Q: What does r²SCAN give for BiInTe in P3̄m1, trigonal?
A: The unit cell volume is 228.8 Å³ and the number of formula units Z is 2.

Task: estimate the PET-OMAD-S (machine-learned potential) result for La3PSe2 in C2/m.
Answer: unit cell volume 326.4 Å³, number of atoms in the cell 12 and volume per atom 27.20 Å³

Q: What does SevenNet-l3i5+D3(BJ) (machine-learned potential) give for SrCa5O6 in C2/m?
A: The unit cell volume is 344.0 Å³ and the number of atoms in the cell is 24.

Q: What does vdW-DF-cx give for Co₂B (dicobalt boride) in I4/mcm, tetragonal?
A: The unit cell volume is 101.8 Å³ and the number of atoms in the cell is 12.